InGa3Sn2 in Cmmm, #65 was studied in r2SCAN, where its D(EF) equals 0.42 per eV per atom.

In2AgSn2 in P3m1 was studied in PBEsol, where its product of resistivity and electron mean free path along the c direction equals 8.509 10⁻¹⁶ Ω m².

NdFe12B6 in R-3m, #166 was studied in r2SCAN (remark: 4f moments left out), where its logarithmic volume derivative of the magnetic moment equals 1.14 and its bulk modulus (K) equals 167 GPa.

cubic Na (110)/orthorhombic NiGe (101), coincidence cell 4 was studied in r2SCAN+rVV10, where its work of separation equals 1.50 J/m^2, its shortest distance across the interface equals 2.81 angstrom and its contact potential difference Φ(Na) − Φ(NiGe) equals -2.04 eV.

Within HSE06, La16InGa15O48 in R-3, #148 is found to have a magnetization M of 0.00 μB per atom.

Within r2SCAN, TaNbWMn in Imm2 is found to have an average DOS within approximately ±0.4 eV of the Fermi level of 0.628 states/eV per atom and a highest Gamma-point phonon wavenumber of the calculated cell of 241.8 cm⁻¹.

Within r2SCAN, the S 2p level in gold(I) sulfide in Pn-3m, #224 (reference: 2H-TaS2, in space group 194) is found to have a binding energy with respect to the top of the valence band of 162.23 eV, a core-level binding energy shift of 1.42 eV, an initial-state component of the XPS chemical shift of 0.88 eV and a final-state contribution to the CLS of 0.54 eV.

trigonal MgO2H2 (0001)/tetragonal AgGaTe2 (103) was studied in r2SCAN+rVV10 with HSE06 band edges, where its VBO (MgO2H2 − AgGaTe2) equals -0.61 eV and its CBO (MgO2H2 − AgGaTe2) equals 4.87 eV.

tantalum digermanide in P6222, #180 (under 10 GPa pressure) was studied in SevenNet-0 (machine-learned potential) (remark: without LO-TO splitting), where its highest optical phonon frequency at Γ equals 234 cm⁻¹.

Ta3ZnN in Cmcm, #63 (under 4 GPa pressure) was studied in r2SCAN, where its cell volume per atom equals 13.9 Å³ per atom.

MgMnFeO4 in P4122 was studied in r2SCAN+U, where its Mn NQCC (absolute value) equals 32.6 MHz, its highest pure quadrupole resonance frequency of manganese equals 9.34 MHz, its zz component of the Fe electric-field-gradient tensor in its principal axis system equals 5.35 ×10²¹ V/m² and its (Vxx − Vyy)/Vzz at the Fe site equals 0.64.

Within r2SCAN, LaCuHf2N4 in Cmcm (at 300 K) is found to have a median phonon mean free path for heat conduction of 19 nm, a median group velocity vg of the heat carriers of 2.8 km s⁻¹ and a τ_median of heat-conducting phonons of 7.1 ps.